Q: What does PBEsol give for tetragonal SrPbSSe (space group P4/mmm)?
A: The unit cell volume is 110.4 Å³ and the number of atoms in the cell is 4.

Q: What does SevenNet-l3i5 (machine-learned potential) give for orthorhombic SnSi2O6 (space group C222)?
A: The unit cell volume is 297.9 Å³, the number of atoms in the cell is 18 and the volume per atom is 16.55 Å³.

Task: estimate the PBE result for cubic HoCoGa3 (space group Pm-3m).
Answer: unit cell volume (15 atoms) 250.8 Å³ and volume per atom 16.72 Å³

Task: estimate the r2SCAN result for cubic Nb8RuRh7Ge8 (space group F-43m).
Answer: unit cell volume 1680 Å³, number of formula units Z 4 and volume per atom 17.50 Å³

Q: What does r²SCAN+U give for orthorhombic NiMnF4 (space group P21212)?
A: The unit cell volume is 143.3 Å³ and the number of atoms in the cell is 12.

Task: estimate the MS2 result for orthorhombic lithium tetrahydroborate.
Answer: unit cell volume (Z = 4) 202.1 Å³

Q: What does LDA give for orthorhombic vanadium(V) oxide (space group Pmmn)?
A: The unit cell volume is 162.5 Å³ and the number of formula units Z is 2.

Task: estimate the PET-OMat-S (machine-learned potential) result for monoclinic Y3Sc4GaN8 (space group Pm).
Answer: unit cell volume (Z = 1) 202.4 Å³

Task: estimate the PBEsol result for NbAg2 (space group P6/mmm).
Answer: unit cell volume 50.03 Å³, number of formula units Z 1 and volume per atom 16.68 Å³

Q: What does r²SCAN+rVV10 give for monoclinic C4HClN2S2 (space group P21/c)?
A: The unit cell volume (40 atoms) is 636.8 Å³.

Q: What does r2SCAN give for tetragonal Ti2Ga3 (space group P4/m)?
A: The unit cell volume is 154.8 Å³, the number of formula units Z is 2 and the volume per atom is 15.48 Å³.

Q: What does PBE give for hexagonal CaGdPd (space group P-62m)?
A: The unit cell volume (9 atoms) is 243.5 Å³.

Q: What does SevenNet-0 (machine-learned potential) give for tetragonal Cd3S2Se (space group I4/mmm)?
A: The unit cell volume (Z = 2) is 262.7 Å³ and the volume per atom is 21.89 Å³.

Q: What does vdW-DF-C09 give for L12 TaIr3 (space group Pm-3m)?
A: The unit cell volume (Z = 1) is 58.95 Å³.

Q: What does PBEsol give for tetragonal MnNiP (space group P4/nmm)?
A: The unit cell volume is 65.94 Å³, the number of formula units Z is 2 and the volume per atom is 10.99 Å³.

Task: estimate the PBEsol result for tetragonal WTeO6 (space group P4/mmm).
Answer: unit cell volume (Z = 1) 108.9 Å³

Task: estimate the r²SCAN+rVV10 result for C18H14Br4 (space group P-1).
Answer: unit cell volume 829.4 Å³ and number of atoms in the cell 72

Task: estimate the r²SCAN+D3(BJ) result for orthorhombic TaMoS4 (space group Pmma).
Answer: unit cell volume (Z = 2) 224.5 Å³

Task: estimate the PET-MAD-S 1.6 (machine-learned potential) result for tetragonal ordered Sc3ZnAl0.5In1.5 (space group I4mm).
Answer: unit cell volume (24 atoms) 494.4 Å³

Task: estimate the r2SCAN result for Rh7Pt (space group Fm-3m).
Answer: unit cell volume 445.1 Å³ and number of atoms in the cell 32

Task: estimate the r²SCAN+rVV10 result for AuMo6Se6 (space group C2/m).
Answer: unit cell volume 563.2 Å³ and number of atoms in the cell 26

Task: estimate the r²SCAN+U result for tetragonal K2BeCrF6 (space group I4/mmm).
Answer: unit cell volume (Z = 2) 247.2 Å³ and volume per atom 12.36 Å³

Q: What does r2SCAN give for orthorhombic BaZnTi2N4 (space group Ama2)?
A: The unit cell volume (Z = 4) is 534.4 Å³.

Task: estimate the PBE result for cubic Hf6Co7Zn16 (space group Fm-3m).
Answer: unit cell volume (Z = 4) 1696 Å³